According to r2SCAN, Sr2AuSn (space group P4/mmm, #123) has an E_form of -0.7 eV per atom.